First-principles data

Task: estimate the PBEsol result for Mg₃PdIn in C2/m, No. 12.
Answer: unit cell volume (Z = 4) 406.1 Å³

Q: What does r2SCAN give for Fe3Pd13 in P4/mmm?
A: The unit cell volume (16 atoms) is 232.5 Å³.

Q: What does PBE give for elemental selenium in C2, No. 5 (remark: doubtful)?
A: The unit cell volume is 173.5 Å³, the number of atoms in the cell is 6 and the volume per atom is 28.92 Å³.

Q: What does r2SCAN give for SrMnIrP₂ in I-4m2, No. 119?
A: The unit cell volume (10 atoms) is 185.6 Å³.

Q: What does r²SCAN+rVV10 give for Na₆ScTa₃Si₆O₂₄ in P1, No. 1?
A: The unit cell volume (Z = 1) is 508.0 Å³.

Task: estimate the PBEsol result for LiMn₂O₃ in C2/c, No. 15 (remark: not the ground state).
Answer: unit cell volume 444.2 Å³, number of atoms in the cell 48 and volume per atom 9.254 Å³

Q: What does r2SCAN give for Co₂Pt₂SiGe in P-6m2, No. 187 (remark: doubtful)?
A: The unit cell volume is 80.93 Å³ and the number of atoms in the cell is 6.

Q: What does PBEsol give for Pb₂CeWS₆ in P4/mmm, No. 123?
A: The unit cell volume is 250.2 Å³ and the number of atoms in the cell is 10.

Task: estimate the r2SCAN result for lead(II) zirconate in Imma, No. 74.
Answer: unit cell volume (20 atoms) 283.5 Å³

Q: What does r2SCAN give for TiNi₃Zn₂ in P4/mmm, No. 123?
A: The unit cell volume (6 atoms) is 72.87 Å³.

Task: estimate the HSE06+D3 result for In₅GaSe₃S₃ in Cm, No. 8.
Answer: unit cell volume 665.4 Å³, number of formula units Z 2 and volume per atom 27.73 Å³

Task: estimate the AM05 result for Ba2BiTaO6 in R-3.
Answer: unit cell volume (hexagonal axes) 468.7 Å³ and number of atoms in the cell 30

Task: estimate the PET-OMat-S (machine-learned potential) result for TiTaSi₂ in Immm, No. 71.
Answer: unit cell volume 122.3 Å³ and number of atoms in the cell 8

Q: What does AM05 give for Sr₂Te₅Se in Cmm2, No. 35?
A: The unit cell volume is 504.1 Å³ and the number of formula units Z is 2.

Task: estimate the r²SCAN+rVV10 result for Fe₂Ga₂S₅ in P-3m1, No. 164.
Answer: unit cell volume (9 atoms) 170.1 Å³ and volume per atom 18.90 Å³

Task: estimate the rev-vdW-DF2 result for cadmium(II) telluride in P-3m1, No. 164.
Answer: unit cell volume (Z = 2) 135.0 Å³

Task: estimate the r2SCAN result for NaAuF6 in Fm-3m.
Answer: unit cell volume 580.2 Å³, number of atoms in the cell 32 and volume per atom 18.13 Å³

Task: estimate the r2SCAN result for Hg₄S₃Se in I4/mmm, No. 139.
Answer: unit cell volume (16 atoms) 347.0 Å³

Q: What does r2SCAN give for LaMg₆In₆ in Immm, No. 71?
A: The unit cell volume (26 atoms) is 625.0 Å³ and the volume per atom is 24.04 Å³.

Task: estimate the PET-OMAD-S (machine-learned potential) result for Hf₂NbGa in P4/mmm, No. 123.
Answer: unit cell volume (4 atoms) 74.70 Å³

Task: estimate the r2SCAN result for L21 Ru₂TiAl.
Answer: unit cell volume 221.8 Å³ and number of formula units Z 4

Task: estimate the LDA result for Fe₃Cd in Pm-3n, No. 223.
Answer: unit cell volume 100.9 Å³ and number of formula units Z 2

Task: estimate the PBE result for RbCrCl₃ in Pm-3m, No. 221.
Answer: unit cell volume (5 atoms) 125.9 Å³

Task: estimate the r²SCAN+rVV10 result for C₃H₅NO₂SZn in P2₁2₁2₁, No. 19.
Answer: unit cell volume 484.6 Å³, number of formula units Z 4 and volume per atom 9.320 Å³

Q: What does HSE06 give for NaTaWO₆ in C2/c, No. 15?
A: The unit cell volume is 478.1 Å³ and the number of atoms in the cell is 36.

Task: estimate the r²SCAN+D3(BJ)-ATM result for SrRhO₆I in P312, No. 149.
Answer: unit cell volume 125.4 Å³ and number of atoms in the cell 9

Task: estimate the SevenNet-l3i5 (machine-learned potential) result for titanium(IV) oxide in P4₂/nmc, No. 137.
Answer: unit cell volume 60.90 Å³ and number of formula units Z 2

Task: estimate the r²SCAN+D3(BJ) result for SnMo₃SSe₇ in Pm, No. 6.
Answer: unit cell volume (12 atoms) 259.3 Å³

Task: estimate the r2SCAN result for Ba₂Ca₂Ag₄AsP₃ in Cm, No. 8.
Answer: unit cell volume 569.0 Å³, number of formula units Z 2 and volume per atom 23.71 Å³

Task: estimate the PBEsol result for Ru₂PtAl₃ in Cmmm, No. 65.
Answer: unit cell volume (12 atoms) 160.7 Å³

Task: estimate the PBEsol result for Y4AlTe3 in P2/c.
Answer: unit cell volume (16 atoms) 445.6 Å³

Q: What does HSE06 give for Ru4CuNi in P3m1?
A: The unit cell volume is 76.52 Å³ and the number of atoms in the cell is 6.